{"formula": "C6H8Cl2N2Ni", "sg": "#13", "case": "under 6 GPa", "xc": "r²SCAN+rVV10", "longest Cl–neighbour distance in the first coordination sphere [Å]": 2.153, "ΔV/V0 [%]": -17.29}